Calculated properties

| compound | space group | method | remark | result |
|---|---|---|---|---|
| HgSnZn2Te4 | I-4 | PET-OMAD-S (machine-learned potential) | - | cell volume V (16 atoms) 533.0 Å³ |
| Ca2BiPtO6 | P21/c | r2SCAN meta-GGA | - | cell volume V (20 atoms) 260.6 Å³; volume per atom 13.03 Å³ |
| Sc2NiAl4Ge2 | I4/mmm | PET-OMat-S (machine-learned potential) | - | cell volume V (18 atoms) 309.5 Å³ |
| Y3Sc2InN6 | P2/m | DFT (PBEsol) | - | cell volume V 156.1 Å³; number of formula units Z 1; volume per atom 13.01 Å³ |
| AuAg | R-3m | SCAN+rVV10 | - | cell volume V (hexagonal axes, 6 atoms) 101.0 Å³; volume per atom 16.84 Å³ |
| TaMnRu2 | P4/mmm | DFT (PBEsol) | - | cell volume V 57.08 Å³; number of formula units Z 1; volume per atom 14.27 Å³ |
| Ce2ZrO6 | P-3m1 | DFT (PBEsol) | - | cell volume V 111.1 Å³; number of formula units Z 1 |
| InAlP2 | R3m | r2SCAN meta-GGA | - | cell volume V (hexagonal axes) 553.4 Å³; number of formula units Z 6 |
| Eu2STe | P4/mmm | r2SCAN meta-GGA | - | cell volume V 121.6 Å³; number of atoms in the cell 4; volume per atom 30.40 Å³ |
| TiW2NiGe8 | Pm | DFT (PBEsol) | - | cell volume V 189.0 Å³; number of atoms in the cell 12 |
| Si5C3 | Cm | PET-MAD-S 1.6 (machine-learned potential) | - | cell volume V (Z = 2) 195.6 Å³; volume per atom 12.23 Å³ |
| BaSrZrPdO6 | F-43m | MACE-MPA-0+D3(BJ) (machine-learned potential) | - | cell volume V 547.3 Å³; number of atoms in the cell 40 |
| Sr2FeAgO6 | R-3 | HSE06 hybrid DFT | - | cell volume V (hexagonal axes, 30 atoms) 362.1 Å³ |
| indium(III) telluride (In2Te3) | Imm2 | r2SCAN+D4 | - | cell volume V 365.1 Å³; number of atoms in the cell 10 |
| LaEuO2I2 | P4mm | r2SCAN meta-GGA | - | cell volume V (Z = 1) 160.6 Å³ |
| La2Rh4FeBi3 | P-4m2 | DFT (PBEsol) | not the ground state | cell volume V (Z = 1) 214.4 Å³ |
| NaAlP2SeS5 | P1 | rVV10 | - | cell volume V (10 atoms) 219.5 Å³ |
| Pt2Te | P6_3/mmc | MACE-MPA-0 (machine-learned potential) | - | cell volume V (Z = 2) 117.6 Å³ |
| alpha-VIr | Cmmm | OFR2 | - | cell volume V 107.5 Å³; number of atoms in the cell 8 |
| Ta2Sn | I4/mmm | r2SCAN meta-GGA | - | cell volume V 114.1 Å³; number of formula units Z 2; volume per atom 19.02 Å³ |
| Fe3Ge | Cmcm | DFT (PBEsol) | - | cell volume V 185.7 Å³; number of atoms in the cell 16; volume per atom 11.61 Å³ |
| Zn4Se3Te | Cm | DFT-LDA | - | cell volume V 368.3 Å³; number of atoms in the cell 16 |
| V3Zn2N | P4_132 | r2SCAN+rVV10 | - | cell volume V (24 atoms) 275.1 Å³ |
| dimanganese phosphide (Mn2P) | P6_3/mmc | r2SCAN meta-GGA | - | cell volume V 67.44 Å³; number of atoms in the cell 6 |